{"compound": "Mn7O8", "space_group": "Fm-3m", "system": "double counting: following, kelvin: 600", "method": "PBEsol+DMFT at 600 K, paramagnetic", "DMFT spectral gap in the paramagnetic state [eV]": 3.2, "max. long-lived local moment m_z (DMFT, PM phase) [μB]": 4.8, "largest equal-time local moment along one axis in DMFT [μB]": 4.84}
{"compound": "cesium vanadium trichloride (CsVCl3)", "space_group": "P6_3/mmc, no. 194", "system": "u: 4.6, double counting: following, kelvin: 600", "method": "PBEsol+DMFT at 600 K with U = 4.6 eV, paramagnetic", "DMFT spectral gap in the paramagnetic state [eV]": 2.4, "max. long-lived local moment m_z (DMFT, PM phase) [μB]": 2.9, "largest equal-time local moment along one axis in DMFT [μB]": 3.01}
{"compound": "lithium lanthanum nickel nitride Li5La2Ni2N4", "space_group": "I4/mmm, no. 139", "system": "double counting: following, kelvin: 600", "method": "PBEsol+DMFT at 600 K, paramagnetic", "DMFT spectral gap in the paramagnetic state [eV]": 0.0, "ratio of the DMFT effective mass to the band mass": 1.7, "Sommerfeld coefficient γ per formula unit from DMFT [mJ/(mol K²)]": 33.2, "max. long-lived local moment m_z (DMFT, PM phase) [μB]": 0.3, "largest equal-time local moment along one axis in DMFT [μB]": 0.99}
{"compound": "Co-Pt-Be compound Co2PtBe2", "space_group": "I4/mmm, no. 139", "system": "double counting: fixed, kelvin: 600", "method": "PBEsol+DMFT at 600 K with a fixed double counting, paramagnetic", "DMFT spectral gap in the paramagnetic state [eV]": 0.0, "ratio of the DMFT effective mass to the band mass": 2.1, "Sommerfeld coefficient γ per formula unit from DMFT [mJ/(mol K²)]": 45.3, "max. long-lived local moment m_z (DMFT, PM phase) [μB]": 0.6, "largest equal-time local moment along one axis in DMFT [μB]": 1.49}
{"compound": "H2 O9 Sr7 V2", "space_group": "Immm, no. 71", "system": "double counting: following, kelvin: 600", "method": "PBEsol+DMFT at 600 K, paramagnetic", "DMFT spectral gap in the paramagnetic state [eV]": 0.0, "max. long-lived local moment m_z (DMFT, PM phase) [μB]": 1.9, "largest equal-time local moment along one axis in DMFT [μB]": 2.20}
{"compound": "sodium lutetium iron oxide Na5Lu3Fe2O10", "space_group": "C2/m, no. 12", "system": "double counting: following, kelvin: 600", "method": "PBEsol+DMFT at 600 K with no U on the anions, paramagnetic", "DMFT spectral gap in the paramagnetic state [eV]": 2.9, "max. long-lived local moment m_z (DMFT, PM phase) [μB]": 4.7, "largest equal-time local moment along one axis in DMFT [μB]": 4.70}
{"compound": "Mn5O6", "space_group": "C2/m", "system": "double counting: following, kelvin: 600", "method": "PBEsol+DMFT at 600 K, paramagnetic", "DMFT spectral gap in the paramagnetic state [eV]": 1.4, "max. long-lived local moment m_z (DMFT, PM phase) [μB]": 4.8, "largest equal-time local moment along one axis in DMFT [μB]": 4.82}
{"compound": "barium strontium molybdenum oxide BaSrMo2O6", "space_group": "P4/mmm, no. 123", "system": "double counting: following, kelvin: 600", "method": "PBEsol+DMFT at 600 K, paramagnetic", "DMFT spectral gap in the paramagnetic state [eV]": 0.0, "ratio of the DMFT effective mass to the band mass": 1.6, "Sommerfeld coefficient γ per formula unit from DMFT [mJ/(mol K²)]": 16.6, "max. long-lived local moment m_z (DMFT, PM phase) [μB]": 0.6, "largest equal-time local moment along one axis in DMFT [μB]": 1.80}
{"compound": "tetragonal cobalt(II) selenide", "system": "double counting: fixed, kelvin: 600", "method": "PBEsol+DMFT at 600 K with a fixed double counting, paramagnetic", "DMFT spectral gap in the paramagnetic state [eV]": 0.0, "ratio of the DMFT effective mass to the band mass": 1.6, "Sommerfeld coefficient γ per formula unit from DMFT [mJ/(mol K²)]": 13.2, "max. long-lived local moment m_z (DMFT, PM phase) [μB]": 0.5, "largest equal-time local moment along one axis in DMFT [μB]": 1.59}
{"compound": "Li-Mn-Au-Al compound LiMnAuAl", "space_group": "F-43m, no. 216", "system": "double counting: fixed, kelvin: 600", "method": "PBEsol+DMFT at 600 K with a fixed double counting, paramagnetic", "DMFT spectral gap in the paramagnetic state [eV]": 0.0, "max. long-lived local moment m_z (DMFT, PM phase) [μB]": 3.7, "largest equal-time local moment along one axis in DMFT [μB]": 3.79}
{"compound": "NeV2S4", "space_group": "C2/m", "system": "double counting: fixed, kelvin: 600", "method": "PBEsol+DMFT at 600 K with a fixed double counting, paramagnetic", "DMFT spectral gap in the paramagnetic state [eV]": 0.0, "ratio of the DMFT effective mass to the band mass": 1.5, "Sommerfeld coefficient γ per formula unit from DMFT [mJ/(mol K²)]": 23.5, "max. long-lived local moment m_z (DMFT, PM phase) [μB]": 0.5, "largest equal-time local moment along one axis in DMFT [μB]": 1.85}
{"compound": "cubic perovskite strontium chromite", "system": "double counting: following, kelvin: 600", "method": "PBEsol+DMFT at 600 K, paramagnetic", "DMFT spectral gap in the paramagnetic state [eV]": 0.0, "ratio of the DMFT effective mass to the band mass": 3.2, "Sommerfeld coefficient γ per formula unit from DMFT [mJ/(mol K²)]": 25.6, "max. long-lived local moment m_z (DMFT, PM phase) [μB]": 1.7, "largest equal-time local moment along one axis in DMFT [μB]": 2.27}
{"compound": "thorium manganese carbide ThMnC2", "space_group": "Amm2, no. 38", "system": "double counting: fixed, kelvin: 600", "method": "PBEsol+DMFT at 600 K with a fixed double counting, paramagnetic", "DMFT spectral gap in the paramagnetic state [eV]": 0.0, "ratio of the DMFT effective mass to the band mass": 3.0, "Sommerfeld coefficient γ per formula unit from DMFT [mJ/(mol K²)]": 40.1, "long-time local moment from DMFT [μB]": 1.6, "DMFT local moment μ_loc (instantaneous) [μB]": 2.42}
{"compound": "K1 Ni2 Se1 Te1", "space_group": "I4mm, no. 107", "system": "double counting: fixed, kelvin: 300", "method": "PBEsol+DMFT at 300 K with a fixed double counting, paramagnetic", "DMFT spectral gap in the paramagnetic state [eV]": 0.0, "ratio of the DMFT effective mass to the band mass": 1.9, "Sommerfeld coefficient γ per formula unit from DMFT [mJ/(mol K²)]": 27.6, "max. long-lived local moment m_z (DMFT, PM phase) [μB]": 0.2, "largest equal-time local moment along one axis in DMFT [μB]": 1.04}
{"compound": "palladium vanadium sulfide PdV4S8", "space_group": "I-4m2, no. 119", "system": "double counting: fixed, kelvin: 600", "method": "PBEsol+DMFT at 600 K with a fixed double counting, paramagnetic", "DMFT spectral gap in the paramagnetic state [eV]": 0.0, "ratio of the DMFT effective mass to the band mass": 1.9, "Sommerfeld coefficient γ per formula unit from DMFT [mJ/(mol K²)]": 75.3, "max. long-lived local moment m_z (DMFT, PM phase) [μB]": 0.9, "largest equal-time local moment along one axis in DMFT [μB]": 1.99}
{"compound": "sodium chromium oxide Na3CrO4", "space_group": "I-42m, no. 121", "system": "j: 0.1, double counting: following, kelvin: 600", "method": "PBEsol+DMFT at 600 K with J = 0.1 eV, paramagnetic", "DMFT spectral gap in the paramagnetic state [eV]": 0.0, "max. long-lived local moment m_z (DMFT, PM phase) [μB]": 0.7, "largest equal-time local moment along one axis in DMFT [μB]": 1.60}
{"compound": "iron technetium oxide FeTcO3", "space_group": "Pnma, no. 62", "system": "double counting: fixed, kelvin: 600", "method": "PBEsol+DMFT at 600 K with a fixed double counting, paramagnetic", "DMFT spectral gap in the paramagnetic state [eV]": 0.7, "max. long-lived local moment m_z (DMFT, PM phase) [μB]": 3.8, "largest equal-time local moment along one axis in DMFT [μB]": 3.81}
{"compound": "Mg3CoO4", "space_group": "Pm-3m", "system": "double counting: following, kelvin: 600", "method": "PBEsol+DMFT at 600 K, paramagnetic", "DMFT spectral gap in the paramagnetic state [eV]": 4.4, "max. long-lived local moment m_z (DMFT, PM phase) [μB]": 2.9, "largest equal-time local moment along one axis in DMFT [μB]": 2.88}
{"compound": "MnTi2O4", "space_group": "I41/a", "system": "u: 6.3, double counting: following, kelvin: 600", "method": "PBEsol+DMFT at 600 K with U = 6.3 eV, paramagnetic", "DMFT spectral gap in the paramagnetic state [eV]": 0.5, "max. long-lived local moment m_z (DMFT, PM phase) [μB]": 4.8, "largest equal-time local moment along one axis in DMFT [μB]": 4.84}
{"compound": "BaNiN", "space_group": "Cmcm", "system": "double counting: following, kelvin: 600", "method": "PBEsol+DMFT at 600 K, paramagnetic", "DMFT spectral gap in the paramagnetic state [eV]": 0.0, "ratio of the DMFT effective mass to the band mass": 1.5, "Sommerfeld coefficient γ per formula unit from DMFT [mJ/(mol K²)]": 5.4, "max. long-lived local moment m_z (DMFT, PM phase) [μB]": 0.2, "largest equal-time local moment along one axis in DMFT [μB]": 1.03}
{"compound": "Mn-Ni-Al compound Mn3Ni2Al", "space_group": "P4/mmm, no. 123", "system": "double counting: fixed, kelvin: 600", "method": "PBEsol+DMFT at 600 K with a fixed double counting, paramagnetic", "DMFT spectral gap in the paramagnetic state [eV]": 0.0, "max. long-lived local moment m_z (DMFT, PM phase) [μB]": 3.5, "largest equal-time local moment along one axis in DMFT [μB]": 3.71}
{"compound": "magnesium nickel oxide Mg3Ni4O8", "space_group": "R-3m, no. 166", "system": "double counting: following, kelvin: 600", "method": "PBEsol+DMFT at 600 K, paramagnetic", "DMFT spectral gap in the paramagnetic state [eV]": 1.3, "max. long-lived local moment m_z (DMFT, PM phase) [μB]": 1.9, "largest equal-time local moment along one axis in DMFT [μB]": 1.91}
{"compound": "FrFeSn2O6", "space_group": "P-1", "system": "double counting: following, kelvin: 600", "method": "PBEsol+DMFT at 600 K, paramagnetic", "DMFT spectral gap in the paramagnetic state [eV]": 3.0, "max. long-lived local moment m_z (DMFT, PM phase) [μB]": 4.7, "largest equal-time local moment along one axis in DMFT [μB]": 4.76}
{"compound": "chromium titanium oxide Cr3Ti3O8", "space_group": "R-3m, no. 166", "system": "double counting: following, kelvin: 600", "method": "PBEsol+DMFT at 600 K, paramagnetic", "DMFT spectral gap in the paramagnetic state [eV]": 0.0, "max. long-lived local moment m_z (DMFT, PM phase) [μB]": 4.7, "largest equal-time local moment along one axis in DMFT [μB]": 4.76}